Simulation summary

When triclinic C26H28CoF2N4O10 [P-1] is calculated with r²SCAN+rVV10 shifted to the HSE06 gap, the energy at which direct absorption first reaches 1 per micrometre is 4.82 eV, the calculated E_onset − Eg is 0.55 eV, the energy at which direct absorption first reaches 10 per micrometre is 6.48 eV, the 589 nm absorption coefficient due to k-conserving transitions is 0.00 per μm and the ideal solar conversion efficiency of a 0.5 micron thick PV cell without phonon-assisted absorption is 0.0 %.
When ScVO2(SeO3)2 [P21/c] is calculated with r²SCAN shifted to the HSE06 gap, the energy at which direct absorption first reaches 1 per micrometre is 4.08 eV, the calculated E_onset − Eg is 0.13 eV, the energy at which direct absorption first reaches 10 per micrometre is 4.29 eV, the 589 nm absorption coefficient due to k-conserving transitions is 0.00 per μm and the ideal solar conversion efficiency of a 0.5 micron thick PV cell without phonon-assisted absorption is 0.0 %.
We ran r²SCAN shifted to the HSE06 gap on Cs3Zn2PaO6 [P-3m1] and found that its energy at which direct absorption first reaches 1 per micrometre is 4.34 eV, its calculated E_onset − Eg is 0.73 eV, its energy at which direct absorption first reaches 10 per micrometre is 5.09 eV, its 589 nm absorption coefficient due to k-conserving transitions is 0.00 per μm and its ideal solar conversion efficiency of a 0.5 micron thick PV cell without phonon-assisted absorption is 0.0 %.
We ran r²SCAN+rVV10 shifted to the HSE06 gap on ethylene glycol (C2H6O2) and found that its energy at which direct absorption first reaches 1 per micrometre is 7.86 eV, its calculated E_onset − Eg is 0.43 eV, its energy at which direct absorption first reaches 10 per micrometre is 8.36 eV, its 589 nm absorption coefficient due to k-conserving transitions is 0.00 per μm and its ideal solar conversion efficiency of a 0.5 micron thick PV cell without phonon-assisted absorption is 0.0 %.
We ran r²SCAN shifted to the HSE06 gap on triclinic CsPTeO5 [P-1] and found that its energy at which direct absorption first reaches 1 per micrometre is 5.48 eV, its calculated E_onset − Eg is 0.15 eV, its energy at which direct absorption first reaches 10 per micrometre is 5.62 eV, its 589 nm absorption coefficient due to k-conserving transitions is 0.00 per μm and its ideal solar conversion efficiency of a 0.5 micron thick PV cell without phonon-assisted absorption is 0.0 %.
When tetragonal Bi4CsF13 [I-4] is calculated with r²SCAN shifted to the HSE06 gap with spin–orbit coupling, the energy at which direct absorption first reaches 1 per micrometre is 5.93 eV, the calculated E_onset − Eg is 0.20 eV, the energy at which direct absorption first reaches 10 per micrometre is 6.02 eV, the 589 nm absorption coefficient due to k-conserving transitions is 0.00 per μm and the ideal solar conversion efficiency of a 0.5 micron thick PV cell without phonon-assisted absorption is 0.0 %.
We ran r²SCAN+rVV10 shifted to the HSE06 gap on monoclinic In2K3CsCl6 [C2/m] and found that its energy at which direct absorption first reaches 1 per micrometre is 4.33 eV, its calculated E_onset − Eg is 0.09 eV, its energy at which direct absorption first reaches 10 per micrometre is 4.42 eV, its 589 nm absorption coefficient due to k-conserving transitions is 0.00 per μm and its ideal solar conversion efficiency of a 0.5 micron thick PV cell without phonon-assisted absorption is 0.0 %.
When rhombohedral VAlMg2O6 [R3] is calculated with r²SCAN shifted to the HSE06 gap, the energy at which direct absorption first reaches 1 per micrometre is 3.56 eV, the calculated E_onset − Eg is 0.09 eV, the energy at which direct absorption first reaches 10 per micrometre is 3.69 eV, the 589 nm absorption coefficient due to k-conserving transitions is 0.00 per μm and the ideal solar conversion efficiency of a 0.5 micron thick PV cell without phonon-assisted absorption is 1.0 %.
When NaAc2TaO6 [P21/c] is calculated with r²SCAN shifted to the HSE06 gap, the energy at which direct absorption first reaches 1 per micrometre is 5.98 eV, the calculated E_onset − Eg is 0.18 eV, the energy at which direct absorption first reaches 10 per micrometre is 6.14 eV, the 589 nm absorption coefficient due to k-conserving transitions is 0.00 per μm and the ideal solar conversion efficiency of a 0.5 micron thick PV cell without phonon-assisted absorption is 0.0 %.
We ran r²SCAN shifted to the HSE06 gap on trigonal PmPrO2S [P3m1] (remark: 4f levels left out) and found that its energy at which direct absorption first reaches 1 per micrometre is 4.75 eV, its calculated E_onset − Eg is 0.81 eV, its energy at which direct absorption first reaches 10 per micrometre is 5.10 eV, its 589 nm absorption coefficient due to k-conserving transitions is 0.00 per μm and its ideal solar conversion efficiency of a 0.5 micron thick PV cell without phonon-assisted absorption is 0.0 %.
We ran r²SCAN+U shifted to the HSE06 gap on tetragonal Sn2Ni2SrO7 [I4/mmm] and found that its energy at which direct absorption first reaches 1 per micrometre is 4.01 eV, its calculated E_onset − Eg is 0.75 eV, its energy at which direct absorption first reaches 10 per micrometre is 5.17 eV, its 589 nm absorption coefficient due to k-conserving transitions is 0.00 per μm and its ideal solar conversion efficiency of a 0.5 micron thick PV cell without phonon-assisted absorption is 0.1 %.
When orthorhombic CrSbO4 [Cmmm] is calculated with r²SCAN+U shifted to the HSE06 gap, the energy at which direct absorption first reaches 1 per micrometre is 4.44 eV, the calculated E_onset − Eg is 1.46 eV, the energy at which direct absorption first reaches 10 per micrometre is 4.89 eV, the 589 nm absorption coefficient due to k-conserving transitions is 0.00 per μm and the ideal solar conversion efficiency of a 0.5 micron thick PV cell without phonon-assisted absorption is 0.1 %.
When CoAl4B2O10 [P21/c] is calculated with r²SCAN+U shifted to the HSE06 gap, the energy at which direct absorption first reaches 1 per micrometre is 5.41 eV, the calculated E_onset − Eg is 0.58 eV, the energy at which direct absorption first reaches 10 per micrometre is 7.02 eV, the 589 nm absorption coefficient due to k-conserving transitions is 0.00 per μm and the ideal solar conversion efficiency of a 0.5 micron thick PV cell without phonon-assisted absorption is 0.0 %.
When monoclinic SrBaB2O5 [P2_1/c] is calculated with r²SCAN shifted to the HSE06 gap, the energy at which direct absorption first reaches 1 per micrometre is 6.60 eV, the calculated E_onset − Eg is 0.55 eV, the energy at which direct absorption first reaches 10 per micrometre is 7.48 eV, the 589 nm absorption coefficient due to k-conserving transitions is 0.00 per μm and the ideal solar conversion efficiency of a 0.5 micron thick PV cell without phonon-assisted absorption is 0.0 %.
When trigonal RbK3Se2O6 [P-3] is calculated with r²SCAN shifted to the HSE06 gap, the energy at which direct absorption first reaches 1 per micrometre is 5.89 eV, the calculated E_onset − Eg is 0.21 eV, the energy at which direct absorption first reaches 10 per micrometre is 6.02 eV, the 589 nm absorption coefficient due to k-conserving transitions is 0.00 per μm and the ideal solar conversion efficiency of a 0.5 micron thick PV cell without phonon-assisted absorption is 0.0 %.
We ran r²SCAN+U shifted to the HSE06 gap on Ba2La2NiW2O12 [R-3m] and found that its energy at which direct absorption first reaches 1 per micrometre is 4.22 eV, its calculated E_onset − Eg is 0.13 eV, its energy at which direct absorption first reaches 10 per micrometre is 5.00 eV, its 589 nm absorption coefficient due to k-conserving transitions is 0.00 per μm and its ideal solar conversion efficiency of a 0.5 micron thick PV cell without phonon-assisted absorption is 0.0 %.